DFT results

[GGA-PBEsol] Hf2AgN in P6_3/mmc, No. 194: unit cell volume (Z = 2) = 125.6 Å³
[GGA-PBE] ZnNiSi2O6 in C2/c, No. 15: unit cell volume = 448.8 Å³, number of atoms in the cell = 40
[r²SCAN] LiAgO2 in P4_2/mmc, No. 131: unit cell volume (8 atoms) = 92.24 Å³, volume per atom = 11.53 Å³
[HSE06] SrCaCo4Ge4 in Cmmm, No. 65: unit cell volume = 329.8 Å³, number of atoms in the cell = 20
[GGA-PBEsol] YTlTe2 in R-3m, No. 166: unit cell volume (hexagonal axes) = 395.2 Å³, number of formula units Z = 3, volume per atom = 32.93 Å³
[GGA-PBEsol] cubic inverse perovskite Sr3SiO: unit cell volume = 124.6 Å³, number of atoms in the cell = 5
[PET-OMat-S (machine-learned potential)] AuPd4 in Immm, No. 71: unit cell volume (Z = 2) = 158.4 Å³, volume per atom = 15.84 Å³
[GGA-PBEsol] MoW7 in Im-3m, No. 229: unit cell volume = 250.2 Å³, number of formula units Z = 2
[PET-OMat-S (machine-learned potential)] MnP-type PtGe: unit cell volume (Z = 4) = 134.7 Å³, volume per atom = 16.83 Å³
[PET-MAD-S 1.6 (machine-learned potential)] TaNbC2 in C2/m, No. 12: unit cell volume = 269.2 Å³, number of atoms in the cell = 24, volume per atom = 11.22 Å³
[r2SCAN+rVV10] NaCaBi in P6_3/mmc, No. 194: unit cell volume (6 atoms) = 176.4 Å³, volume per atom = 29.40 Å³
[PET-MAD-S 1.6 (machine-learned potential)] Cd6S2Te3Se in Cm: unit cell volume (24 atoms) = 736.1 Å³
[r²SCAN] Sr2BiNbO6 in Amm2, No. 38: unit cell volume (Z = 2) = 460.9 Å³
[r²SCAN] pyrite-type ZnSe2: unit cell volume = 250.9 Å³, number of atoms in the cell = 12
[PET-OMAD-S (machine-learned potential)] SrCO3 in Pnma, No. 62: unit cell volume = 282.9 Å³, number of atoms in the cell = 20, volume per atom = 14.14 Å³
[N12] PbO in Fm-3m, No. 225: unit cell volume = 140.3 Å³, number of formula units Z = 4
[HSE06] Co3Ru3Ge2Si in P-62m, No. 189 (remark: doubtful: it relaxed to a cell whose proportions differ from the given one's by over 8%): unit cell volume (9 atoms) = 121.3 Å³
[r²SCAN] NaLi2As in R3m: unit cell volume (hexagonal axes) = 248.8 Å³, number of atoms in the cell = 12
[SevenNet-0 (machine-learned potential)] TiS in P-6m2, No. 187: unit cell volume = 29.60 Å³, number of formula units Z = 1, volume per atom = 14.80 Å³
[rev-vdW-DF2] BiMnO3 in R3c: unit cell volume (hexagonal axes) = 366.1 Å³, number of formula units Z = 6
[PET-MAD-S 1.6 (machine-learned potential)] β-tin Si in I4_1/amd, No. 141: unit cell volume (4 atoms) = 60.94 Å³
[AM05] matlockite-type SrClF in P4/nmm: unit cell volume (Z = 2) = 118.3 Å³, volume per atom = 19.71 Å³
[rev-vdW-DF2] GeS2 in Pa-3, No. 205: unit cell volume (Z = 4) = 219.2 Å³, volume per atom = 18.27 Å³
[r²SCAN] HfZr3O8 in P1, No. 1: unit cell volume = 135.6 Å³, number of atoms in the cell = 12